DFT-PBEsol predicts that HfTiAsP (space group P63mc) has a unit cell volume of 136.2 Å³, a number of formula units Z of 2 and a volume per atom of 17.02 Å³.
DFT-HSE06 predicts that Mo₅Ti (space group P-1) has a cell volume (6 atoms) of 92.32 Å³.
DFT-r2SCAN predicts that Pt3RhCu2Al6 (space group I4mm) has a volume of the unit cell of 330.3 Å³ and a number of atoms in the cell of 24.
DFT-r2SCAN gives AlGa₂Sb₃ (space group P3m1) a conventional cell volume (12 atoms) of 348.5 Å³.
MACE-MPA-0 (machine-learned potential) predicts that Cd₂Pb₂SSe₃ (space group R3m) has a unit cell volume (hexagonal axes) of 805.9 Å³ and a number of formula units Z of 3.
GFN1-xTB (tight binding) gives RuCo3Si8 (space group Cmmm) a unit cell volume (Z = 2) of 345.0 Å³ and a volume per atom of 14.38 Å³.
revTPSS gives Al₂BaHfO₆ (space group P4/mmm) a cell volume V of 104.3 Å³ and a number of atoms in the cell of 10.
DFT-r2SCAN predicts that AlGaO₆Te (space group P312) has a unit cell volume of 89.64 Å³ and a number of formula units Z of 1.
WC gives F₅MoNa₂O (space group I4mm) a unit cell volume of 268.5 Å³ and a number of atoms in the cell of 18.
DFT-r2SCAN predicts that ZrZn16 (space group Cmcm) has a unit cell volume (68 atoms) of 1015 Å³.
PET-OMAD-S (machine-learned potential) gives C₃Mo₃Ti₂W (space group P3m1) a volume of the conventional unit cell (9 atoms) of 110.4 Å³.
DFT-PBEsol gives Cs4BaU3O12 (space group Im-3) a cell volume V (40 atoms) of 717.2 Å³ and a volume per atom of 17.93 Å³.
r2SCAN+rVV10 gives Ca2HgCl6 (space group C2/m) a unit cell volume (18 atoms) of 482.8 Å³.
DFT-PBEsol gives LiRhGa2 (space group Fm-3m) a cell volume of 213.9 Å³ and a number of atoms in the cell of 16.
DFT-r2SCAN predicts that IrRh2CoAl4 (space group R-3m) has a unit cell volume (hexagonal axes, Z = 3) of 308.1 Å³.
r2SCAN+rVV10 predicts that Y2Se (space group P-3m1) has a unit cell volume (3 atoms) of 83.10 Å³.